| Formula | Symmetry | Theory | Remark | Result |
|---|---|---|---|---|
| NaTlSe<sub>2</sub>S | Cm | PET-MAD-S 1.6 (machine-learned potential) | doubtful: it relaxed to a cell whose proportions differ from the given one's by over 8% | unit-cell volume (10 atoms) 286.2 Å³; volume per atom 28.62 Å³ |
| Ca<sub>2</sub>ZnMn<sub>3</sub>Sn<sub>2</sub>O<sub>12</sub> | P4<sub>2</sub>/n | r²SCAN+U | - | unit-cell volume (40 atoms) 434.8 Å³ |